La2NiAuZn in P21/m | DFT (r2SCAN) | calculated band gap in the presence of spin-orbit coupling 0.00 eV
Cs4FeSbCl12 in P4/mmm | r2SCAN+U+rVV10 | B/G 1.78 | vl 2.70 km/s | transverse sound velocity 1.53 km/s | average sound speed v_avg 1.70 km/s | ΘD 164 K | minimum lattice thermal conductivity 0.33 W/(m K)
Cd5SSe2Te2 in R3m | PET-MAD-S 1.6 (machine-learned potential) | formation energy from the elements -0.55 eV atom⁻¹
Ca2SnMoO6 in P21/c | DFT (r2SCAN) | hole effective density of states (Nv) at room temperature 4.5e+20 per cm³ | VB1–VB2 splitting in the spin channel of the VBM 0.00 eV | energy spacing ΔE between the α- and β-spin valence-band tops 2.93 eV
amorphous HfSiO4, P on Hf's site | hybrid DFT (HSE06) (remark: this method missed its lab check; a learned potential made the glass) | 1σ site-to-site variation in the vertical trap level above EV, charge state change 0 to -1 0.70 eV | 1σ site-to-site variation in the vertical trap level above EV, charge state change -1 to 0 0.29 eV
FeNbS5 in P21/m, 600 K | r2SCAN+rVV10 | 100 × F_cubic/F_harmonic at classical thermal displacements 23 | four-phonon percentage of the total scattering rate of heat-carrying phonons 10 | 100 × κC/(κP + κC) 9
P-3m1 BaMg2Sb2(0001) on P-4m2 AlInAs2(100) [zincblende (110)] | r2SCAN+rVV10 | ideal work of separation 0.757 J m⁻² | shortest interfacial contact distance 2.56 angstrom | interface dipole potential step ΔV -0.906 eV
CaScSe2 in P4/nmm | DFT (r2SCAN) | unscreened free-carrier plasma energy ħω_p 3.20 eV | minimum unscreened ħω_p over polarizations 0.81 eV | lowest plasmon excitation energy 1.69 eV | transparency window width above the plasmon energy 0.00 eV | absorptance averaged over the solar spectrum in the opaque limit 61 % | daylight transmission at 10 nm thickness 87 %